Calculated properties

ZnLaAs2 (P4/nmm, #129) | GGA-PBEsol | cell volume V (8 atoms) 169.2 Å³ | volume per atom 21.15 Å³
SnGeSiS6 (P2, #3) | SevenNet-0 (machine-learned potential) | cell volume V 284.4 Å³ | number of formula units Z 1
ZnPbCs2F6 (Fm-3m, #225) | DFT-LDA | cell volume V (40 atoms) 678.1 Å³ | volume per atom 16.95 Å³
AuNa (R-3m, #166) | r²SCAN | cell volume V (hexagonal axes, Z = 9) 383.4 Å³
Cd2Al2S2Se3 (P-3m1) | r2SCAN+D3(BJ) | cell volume V (9 atoms) 207.7 Å³
ErRbSbF7 (Cmcm, #63) | r2SCAN+rVV10 | cell volume V 681.6 Å³ | number of formula units Z 4
IrGe (C2/m, #12) | r²SCAN | cell volume V (16 atoms) 256.3 Å³
VMo3P4 (Pmm2) | GGA-PBE | cell volume V 114.1 Å³ | number of formula units Z 1
SiGe (P3m1, #156) | Tersoff (force field) | cell volume V 255.3 Å³ | number of formula units Z 6
Nb3W2 (Fmmm, #69) | GGA-PBEsol | cell volume V (Z = 4) 333.3 Å³
GaIn4B3N8 (P3m1, #156) | r²SCAN | cell volume V 182.1 Å³ | number of formula units Z 1
AgY2NaSe4 (P2/m, #10) | PET-OMAD-S+D3(BJ) (machine-learned potential) | cell volume V (8 atoms) 182.2 Å³ | volume per atom 22.77 Å³
Ga2ScLu3Sr9O18 (P-3c1, #165) | r²SCAN | cell volume V 945.1 Å³ | number of formula units Z 2
Y2PBi (P4/nmm, #129) | PET-MAD-S 1.6 (machine-learned potential) | cell volume V (Z = 2) 244.0 Å³ | volume per atom 30.50 Å³
Fr2SbAs2 (C2/m, #12) | HSE | cell volume V (20 atoms) 924.8 Å³
PbMgLi2 (P63/mmc, #194) | SevenNet-0 (machine-learned potential) | cell volume V (8 atoms) 179.9 Å³
ZnAg (Fd-3m) | r2SCAN+SOC | cell volume V (32 atoms) 504.0 Å³
Ti4Cu3Li2Na3O12 (P-62m, #189) | r2SCAN+U | cell volume V (Z = 1) 259.4 Å³
Mg2AsP3 (C2) | HSE | cell volume V 265.3 Å³ | number of formula units Z 2
Ca2Pt2Si (Fdd2) | r²SCAN | cell volume V (Z = 8) 837.2 Å³
Rh2VSn (I4/mmm) | PBE0 | cell volume V 121.8 Å³ | number of formula units Z 2
SnZnAg2S3Se (P1, #1) | PET-MAD-S 1.6 (machine-learned potential) | cell volume V (8 atoms) 190.3 Å³
LaKO2 (R-3m, #166) | r2SCAN+rVV10 | cell volume V (hexagonal axes) 219.7 Å³ | number of formula units Z 3
D022 Al3Ti | GGA-PBE | cell volume V 127.4 Å³ | number of atoms in the cell 8
SiO2 (P6222, #180) | optB88-vdW | cell volume V (9 atoms) 126.1 Å³ | volume per atom 14.01 Å³
AlBP2 (P-4m2, #115) | HSE | cell volume V (8 atoms) 125.7 Å³
Li2O (Fm-3m) | GGA-PBEsol | cell volume V 96.42 Å³ | number of atoms in the cell 12
SnZrCa2O6 (P4/mmm, #123) | DFT-LDA | cell volume V 130.8 Å³ | number of formula units Z 1
SnTi2ZrS8 (P2, #3) | rev-vdW-DF2 | cell volume V (Z = 1) 250.9 Å³
GaScO3 (R32, #155) | SevenNet-l3i5 (machine-learned potential) | cell volume V (hexagonal axes) 330.5 Å³ | number of atoms in the cell 30
Lu3O6B (Cmc21, #36) | GGA-PBE | cell volume V 486.8 Å³ | number of atoms in the cell 40
pyrochlore Ti2Tb2O7 | r²SCAN | cell volume V 1036 Å³ | number of formula units Z 8 | volume per atom 11.77 Å³